Compound; Space group; Theory; Net moment [μB per formula unit]
CrAsTe; P213; DFT-HSE06; 3.0